Computed values

La2Br5 in P21/m was studied in r²SCAN+rVV10, where its vibrational entropy at 50 K equals 51.1 J/(mol K), its vibrational entropy at 100 K equals 131.6 J/(mol K), its vibrational entropy at 200 K equals 239.4 J/(mol K), its vibrational entropy at 298 K equals 306.6 J/(mol K), its vibrational entropy at 600 K equals 427.0 J/(mol K) and its vibrational entropy at 1000 K equals 515.9 J/(mol K).
Within r²SCAN+rVV10, CHKN4O in P21/c is found to have a vibrational entropy at 50 K of 16.8 J/(mol K), a vibrational entropy at 100 K of 48.0 J/(mol K), a vibrational entropy at 200 K of 96.0 J/(mol K), a vibrational entropy at 298 K of 132.0 J/(mol K), a vibrational entropy at 600 K of 219.2 J/(mol K) and a vibrational entropy at 1000 K of 300.8 J/(mol K).
Within DFT-r2SCAN, SrCaW$_2$O$_8$ in I$\bar{4}$m2 is found to have a vibrational entropy at 50 K of 35 J/(mol K), a vibrational entropy at 100 K of 100 J/(mol K), a vibrational entropy at 200 K of 214 J/(mol K), a vibrational entropy at 298 K of 299 J/(mol K), a vibrational entropy at 600 K of 475 J/(mol K) and a vibrational entropy at 1000 K of 619 J/(mol K).
Ca$_2$SiSe$_4$ in Ama2 was studied in r²SCAN+rVV10, where its vibrational entropy at 50 K equals 35.0 J/(mol K), its vibrational entropy at 100 K equals 95.2 J/(mol K), its vibrational entropy at 200 K equals 186.9 J/(mol K), its vibrational entropy at 298 K equals 249.2 J/(mol K), its vibrational entropy at 600 K equals 366.1 J/(mol K) and its vibrational entropy at 1000 K equals 453.6 J/(mol K).
Ir$_3$S$_8$ in R$\bar{3}$ was studied in DFT-r2SCAN, where its vibrational entropy at 50 K equals 13 J/(mol K), its vibrational entropy at 100 K equals 58 J/(mol K), its vibrational entropy at 200 K equals 164 J/(mol K), its vibrational entropy at 298 K equals 251 J/(mol K), its vibrational entropy at 600 K equals 427 J/(mol K) and its vibrational entropy at 1000 K equals 563 J/(mol K).
CaAl2Si2O8 in P-3c1 was studied in DFT-r2SCAN, where its vibrational entropy at 50 K equals 8 J/(mol K), its vibrational entropy at 100 K equals 39 J/(mol K), its vibrational entropy at 200 K equals 116 J/(mol K), its vibrational entropy at 298 K equals 187 J/(mol K), its vibrational entropy at 600 K equals 360 J/(mol K) and its vibrational entropy at 1000 K equals 511 J/(mol K). Measurements on CaAl2Si2O8 (anorthite, P-1) find a standard entropy of 199 J/(mol K) (298 K, synthetic, no configurational entropy added).
Sc$_2$Se$_3$ in R$\bar{3}$ was studied in DFT-r2SCAN, where its vibrational entropy at 50 K equals 16.0 J/(mol K), its vibrational entropy at 100 K equals 56.5 J/(mol K), its vibrational entropy at 200 K equals 124.0 J/(mol K), its vibrational entropy at 298 K equals 169.5 J/(mol K), its vibrational entropy at 600 K equals 254.0 J/(mol K) and its vibrational entropy at 1000 K equals 317.0 J/(mol K).
VO(AsO4) in P21/c was studied in r²SCAN+rVV10, where its vibrational entropy at 50 K equals 7.0 J/(mol K), its vibrational entropy at 100 K equals 28.7 J/(mol K), its vibrational entropy at 200 K equals 77.0 J/(mol K), its vibrational entropy at 298 K equals 119.7 J/(mol K), its vibrational entropy at 600 K equals 217.7 J/(mol K) and its vibrational entropy at 1000 K equals 300.3 J/(mol K).
Within DFT-r2SCAN, MgIn$_2$HfO$_6$ in R3 is found to have a vibrational entropy at 50 K of 12 J/(mol K), a vibrational entropy at 100 K of 46 J/(mol K), a vibrational entropy at 200 K of 126 J/(mol K), a vibrational entropy at 298 K of 196 J/(mol K), a vibrational entropy at 600 K of 348 J/(mol K) and a vibrational entropy at 1000 K of 470 J/(mol K).
Within r²SCAN+U, Mn3CrO8 in P63mc is found to have a vibrational entropy at 50 K of 5 J/(mol K), a vibrational entropy at 100 K of 24 J/(mol K), a vibrational entropy at 200 K of 90 J/(mol K), a vibrational entropy at 298 K of 161 J/(mol K), a vibrational entropy at 600 K of 332 J/(mol K) and a vibrational entropy at 1000 K of 475 J/(mol K).
AuCr$_2$Se$_4$ in Fd$\bar{3}$m was studied in DFT-r2SCAN, where its vibrational entropy at 50 K equals 32.9 J/(mol K), its vibrational entropy at 100 K equals 91.7 J/(mol K), its vibrational entropy at 200 K equals 186.2 J/(mol K), its vibrational entropy at 298 K equals 250.6 J/(mol K), its vibrational entropy at 600 K equals 368.9 J/(mol K) and its vibrational entropy at 1000 K equals 457.1 J/(mol K).
Co$_2$AlO$_4$ in Imma was studied in r²SCAN+U, where its vibrational entropy at 50 K equals 2.1 J/(mol K), its vibrational entropy at 100 K equals 14.0 J/(mol K), its vibrational entropy at 200 K equals 51.8 J/(mol K), its vibrational entropy at 298 K equals 92.4 J/(mol K), its vibrational entropy at 600 K equals 191.1 J/(mol K) and its vibrational entropy at 1000 K equals 275.1 J/(mol K).
Within DFT-r2SCAN, Y$_6$CrSi$_2$S$_{14}$ in P1 is found to have a vibrational entropy at 50 K of 48 J/(mol K), a vibrational entropy at 100 K of 182 J/(mol K), a vibrational entropy at 200 K of 442 J/(mol K), a vibrational entropy at 298 K of 635 J/(mol K), a vibrational entropy at 600 K of 1010 J/(mol K) and a vibrational entropy at 1000 K of 1297 J/(mol K).
Within DFT-r2SCAN, TaW$_3$ in Cmcm is found to have a vibrational entropy at 50 K of 8.4 J/(mol K), a vibrational entropy at 100 K of 39.2 J/(mol K), a vibrational entropy at 200 K of 93.2 J/(mol K), a vibrational entropy at 298 K of 130.0 J/(mol K), a vibrational entropy at 600 K of 198.0 J/(mol K) and a vibrational entropy at 1000 K of 248.4 J/(mol K).
Within DFT-r2SCAN, Cs$_2$Al$_2$Sb$_2$O$_7$ in P$\bar{3}$m1 is found to have a vibrational entropy at 50 K of 47 J/(mol K), a vibrational entropy at 100 K of 120 J/(mol K), a vibrational entropy at 200 K of 237 J/(mol K), a vibrational entropy at 298 K of 328 J/(mol K), a vibrational entropy at 600 K of 521 J/(mol K) and a vibrational entropy at 1000 K of 679 J/(mol K).
Within r²SCAN+U, NbV$_3$O$_8$ in Cm is found to have a vibrational entropy at 100 K of 40 J/(mol K), a vibrational entropy at 200 K of 125 J/(mol K), a vibrational entropy at 298 K of 204 J/(mol K), a vibrational entropy at 600 K of 379 J/(mol K) and a vibrational entropy at 1000 K of 523 J/(mol K).
Within r²SCAN+rVV10, WMoTe$_2$Se$_2$ in P$\bar{6}$m2 is found to have a vibrational entropy at 50 K of 19.8 J/(mol K), a vibrational entropy at 100 K of 64.8 J/(mol K), a vibrational entropy at 200 K of 142.8 J/(mol K), a vibrational entropy at 298 K of 197.4 J/(mol K), a vibrational entropy at 600 K of 298.2 J/(mol K) and a vibrational entropy at 1000 K of 373.8 J/(mol K).
NaAg3HfSe4 in P-43m was studied in r²SCAN+rVV10, where its vibrational entropy at 50 K equals 81.9 J/(mol K), its vibrational entropy at 100 K equals 176.4 J/(mol K), its vibrational entropy at 200 K equals 308.7 J/(mol K), its vibrational entropy at 298 K equals 394.2 J/(mol K), its vibrational entropy at 600 K equals 548.1 J/(mol K) and its vibrational entropy at 1000 K equals 661.5 J/(mol K).
Within DFT-r2SCAN, AgZnF$_6$ in P$\bar{3}$1c is found to have a vibrational entropy at 50 K of 15.2 J/(mol K), a vibrational entropy at 100 K of 56.0 J/(mol K), a vibrational entropy at 200 K of 138.4 J/(mol K), a vibrational entropy at 298 K of 202.4 J/(mol K), a vibrational entropy at 600 K of 330.4 J/(mol K) and a vibrational entropy at 1000 K of 429.6 J/(mol K).
Within DFT-r2SCAN, RuO$_2$ in Pa$\bar{3}$ is found to have a vibrational entropy at 50 K of 0.9 J/(mol K), a vibrational entropy at 100 K of 6.0 J/(mol K), a vibrational entropy at 200 K of 22.8 J/(mol K), a vibrational entropy at 298 K of 41.1 J/(mol K), a vibrational entropy at 600 K of 84.0 J/(mol K) and a vibrational entropy at 1000 K of 120.0 J/(mol K).
Sc2Si3 in Fdd2 was studied in DFT-r2SCAN, where its vibrational entropy at 50 K equals 4.0 J/(mol K), its vibrational entropy at 100 K equals 25.0 J/(mol K), its vibrational entropy at 200 K equals 77.5 J/(mol K), its vibrational entropy at 298 K equals 119.0 J/(mol K), its vibrational entropy at 600 K equals 201.0 J/(mol K) and its vibrational entropy at 1000 K equals 263.0 J/(mol K).
Fe(AsF$_3$)$_2$(AsF$_6$)$_2$ in P2$_1$/c was studied in r²SCAN+U+rVV10, where its vibrational entropy at 50 K equals 87 J/(mol K), its vibrational entropy at 100 K equals 209 J/(mol K), its vibrational entropy at 200 K equals 419 J/(mol K), its vibrational entropy at 298 K equals 584 J/(mol K), its vibrational entropy at 600 K equals 934 J/(mol K) and its vibrational entropy at 1000 K equals 1214 J/(mol K).
Within DFT-r2SCAN, NiPt$_3$Si$_4$ in P2$_1$/m is found to have a vibrational entropy at 50 K of 22.4 J/(mol K), a vibrational entropy at 100 K of 73.6 J/(mol K), a vibrational entropy at 200 K of 165.6 J/(mol K), a vibrational entropy at 298 K of 233.6 J/(mol K), a vibrational entropy at 600 K of 365.6 J/(mol K) and a vibrational entropy at 1000 K of 465.6 J/(mol K).
CaBiO$_2$Cl in P2$_1$/m was studied in DFT-r2SCAN, where its vibrational entropy at 50 K equals 16.5 J/(mol K), its vibrational entropy at 100 K equals 47.0 J/(mol K), its vibrational entropy at 200 K equals 101.0 J/(mol K), its vibrational entropy at 298 K equals 141.0 J/(mol K), its vibrational entropy at 600 K equals 221.0 J/(mol K) and its vibrational entropy at 1000 K equals 283.5 J/(mol K).
Within DFT-r2SCAN, YAu$_2$Si$_2$ in I4/mmm is found to have a vibrational entropy at 50 K of 32.5 J/(mol K), a vibrational entropy at 100 K of 77.5 J/(mol K), a vibrational entropy at 200 K of 143.0 J/(mol K), a vibrational entropy at 298 K of 187.5 J/(mol K), a vibrational entropy at 600 K of 271.5 J/(mol K) and a vibrational entropy at 1000 K of 334.0 J/(mol K).
Ba$_3$Mo$_2$O$_8$ in C2 was studied in r²SCAN+U, where its vibrational entropy at 50 K equals 53 J/(mol K), its vibrational entropy at 100 K equals 140 J/(mol K), its vibrational entropy at 200 K equals 278 J/(mol K), its vibrational entropy at 298 K equals 378 J/(mol K), its vibrational entropy at 600 K equals 578 J/(mol K) and its vibrational entropy at 1000 K equals 738 J/(mol K).
Ca$_3$Al$_2$N$_4$ in Pnna was studied in DFT-r2SCAN, where its vibrational entropy at 50 K equals 7.2 J/(mol K), its vibrational entropy at 100 K equals 34.2 J/(mol K), its vibrational entropy at 200 K equals 100.8 J/(mol K), its vibrational entropy at 298 K equals 160.2 J/(mol K), its vibrational entropy at 600 K equals 293.4 J/(mol K) and its vibrational entropy at 1000 K equals 401.4 J/(mol K).
Within r²SCAN+rVV10, Ba$_6$Te$_3$Se$_2$S in C2/m is found to have a vibrational entropy at 50 K of 102 J/(mol K), a vibrational entropy at 100 K of 252 J/(mol K), a vibrational entropy at 200 K of 442 J/(mol K), a vibrational entropy at 298 K of 558 J/(mol K), a vibrational entropy at 600 K of 766 J/(mol K) and a vibrational entropy at 1000 K of 918 J/(mol K).
Within r²SCAN+rVV10, Sr$_6$SeS$_5$ in C2/m is found to have a vibrational entropy at 50 K of 40 J/(mol K), a vibrational entropy at 100 K of 140 J/(mol K), a vibrational entropy at 200 K of 305 J/(mol K), a vibrational entropy at 298 K of 415 J/(mol K), a vibrational entropy at 600 K of 619 J/(mol K) and a vibrational entropy at 1000 K of 770 J/(mol K).
Within DFT-r2SCAN, Y$_3$Al$_5$S$_{12}$ in Ia$\bar{3}$d is found to have a vibrational entropy at 50 K of 30 J/(mol K), a vibrational entropy at 100 K of 130 J/(mol K), a vibrational entropy at 200 K of 340 J/(mol K), a vibrational entropy at 298 K of 502 J/(mol K), a vibrational entropy at 600 K of 826 J/(mol K) and a vibrational entropy at 1000 K of 1074 J/(mol K).
Within r²SCAN+rVV10, Mg2CdSe3 in Cc is found to have a vibrational entropy at 50 K of 33.0 J/(mol K), a vibrational entropy at 100 K of 82.2 J/(mol K), a vibrational entropy at 200 K of 160.8 J/(mol K), a vibrational entropy at 298 K of 214.2 J/(mol K), a vibrational entropy at 600 K of 315.0 J/(mol K) and a vibrational entropy at 1000 K of 390.6 J/(mol K).
Within DFT-r2SCAN, SrCuAs in P6$_3$/mmc is found to have a vibrational entropy at 50 K of 12.3 J/(mol K), a vibrational entropy at 100 K of 41.4 J/(mol K), a vibrational entropy at 200 K of 85.2 J/(mol K), a vibrational entropy at 298 K of 113.4 J/(mol K), a vibrational entropy at 600 K of 164.7 J/(mol K) and a vibrational entropy at 1000 K of 202.8 J/(mol K).